YPtAl (space group P-62m, No. 189)
functional: PET-OMat-S (machine-learned potential)
unit cell volume (Z = 3): 179.2 Å³

AsSCl (space group P21/c)
functional: HSE06+D3
cell volume V (12 atoms): 286.9 Å³
volume per atom: 23.91 Å³

Hf₃Mo (space group Immm, No. 71)
functional: PET-MAD-S 1.6 (machine-learned potential)
conventional cell volume (Z = 2): 163.4 Å³

CaF₂ (space group Pnma, No. 62)
functional: DFT (LDA)
cell volume (12 atoms): 138.2 Å³

NaMgP (space group P6₃/mmc, No. 194)
functional: DFT-HSE06
conventional cell volume: 126.5 Å³
number of atoms in the cell: 6

Zr₆RhAu (space group Pm-3, No. 200)
functional: DFT-r2SCAN
unit cell volume: 163.4 Å³
number of formula units Z: 1

Zn₃SSeTe (space group P3m1, No. 156)
functional: PW91
unit cell volume (6 atoms): 146.0 Å³

RbLiCN₂ (space group P4/nmm, No. 129)
functional: r2SCAN+rVV10
conventional cell volume: 159.6 Å³
number of atoms in the cell: 10
volume per atom: 15.96 Å³

InAs
functional: DFT-PBE
conventional cell volume (8 atoms): 236.8 Å³

Y₄As₃N (space group Pm-3m, No. 221)
functional: DFT-PBEsol
volume of the conventional unit cell: 173.0 Å³
number of atoms in the cell: 8

LuCoGe3 (space group I4mm)
functional: DFT-r2SCAN
unit cell volume (10 atoms): 170.8 Å³

simple cubic Ge
functional: DFT-r2SCAN
unit-cell volume (1 atom): 19.24 Å³
volume per atom: 19.24 Å³

Mn2Pd3Cu2 (space group C2/m)
functional: DFT-r2SCAN
conventional cell volume (14 atoms): 194.7 Å³

ScMnSi (space group Pnma)
functional: DFT-r2SCAN
unit cell volume: 198.4 Å³
number of atoms in the cell: 12

ScNi₁₅Al₄ (space group P4/mmm, No. 123)
functional: DFT-r2SCAN
cell volume (Z = 1): 224.8 Å³

YPd₂Ge (space group Pnma, No. 62)
functional: DFT-r2SCAN
conventional cell volume (16 atoms): 291.7 Å³

Ti₂CuGe (space group P4/mmm, No. 123)
functional: HSE12s
unit cell volume (Z = 1): 59.22 Å³
volume per atom: 14.81 Å³

GeHf5N8 (space group Pm)
functional: optB88-vdW
conventional cell volume (Z = 1): 213.3 Å³
volume per atom: 15.23 Å³

Ga8PAs7 (space group Pm)
functional: DFT-PBE
cell volume: 373.6 Å³
number of formula units Z: 1

LiF
functional: PET-MAD-S 1.6 (machine-learned potential)
unit-cell volume (Z = 4): 64.26 Å³

K₂CuCoH₆ (space group P-3m1, No. 164)
functional: DFT-HSE06
unit cell volume (10 atoms): 128.8 Å³

Mg₃RhPt₂In₃ (space group P-62m, No. 189)
functional: PET-OMat-S (machine-learned potential)
volume of the conventional unit cell (Z = 1): 167.6 Å³

In₃Ga₄As₃Sb₄ (space group R3m, No. 160)
functional: PET-OMAD-S (machine-learned potential)
unit-cell volume (hexagonal axes): 1195 Å³
number of atoms in the cell: 42

La₂IrPt₃Ga₄ (space group P-4m2, No. 115)
functional: DFT-r2SCAN
unit cell volume: 192.6 Å³
number of formula units Z: 1

MgCuGa (space group Imma, No. 74)
functional: DFT-r2SCAN
unit cell volume: 184.3 Å³
number of atoms in the cell: 12

LiICl6 (space group C2/m)
functional: r2SCAN+rVV10
unit-cell volume: 405.4 Å³
number of formula units Z: 2
volume per atom: 25.34 Å³

La₂Ni₃Ga (space group P-6m2, No. 187)
functional: DFT-r2SCAN
unit cell volume: 121.5 Å³
number of formula units Z: 1

LiPbNpBr₆ (space group P-31c, No. 163)
functional: r2SCAN+rVV10
unit cell volume: 576.9 Å³
number of atoms in the cell: 18

SrP₂O₆ (space group P-31m, No. 162)
functional: DFT-PBEsol
unit-cell volume (Z = 1): 97.63 Å³
volume per atom: 10.85 Å³

NaO₃ (space group P2₁, No. 4)
functional: PET-OMat-S (machine-learned potential)
conventional cell volume: 112.8 Å³
number of atoms in the cell: 8
volume per atom: 14.11 Å³

SrNi2Ta2O7 (space group I4/mmm)
functional: PBE+U
volume of the conventional unit cell: 304.6 Å³
number of atoms in the cell: 24

LiTlBa₂Mg₄Cr₂O₈(PO₄)₄ (space group R3, No. 146)
functional: r2SCAN+rVV10
volume of the unit cell (hexagonal axes, Z = 3): 1393 Å³
volume per atom: 12.22 Å³